## MnNi3Zn4 (Immm)
r²SCAN results
energy above hull: 39 meV/atom
cohesive energy: 3.09 eV/atom
states at Fermi level: 0.30 per eV per atom
unenhanced Sommerfeld coefficient: 5.76 mJ/(mol K²)
density: 8.35 g/cm³